Compound, Symmetry, Functional, Result
Ni9O13, C2/m, r2SCAN+U, magnetic moment 0.00 μB per atom
Cr3FeCo4, I4/mmm, r²SCAN, enthalpy of formation 0.14 eV atom⁻¹